When Al9CdMnMo (P-6m2) is calculated with MACE-MPA-0 (machine-learned potential) (remark: doubtful: it relaxed to a cell whose proportions differ from the given one's by over 8%), the volume of the unit cell is 204.3 Å³ and the number of formula units Z is 1.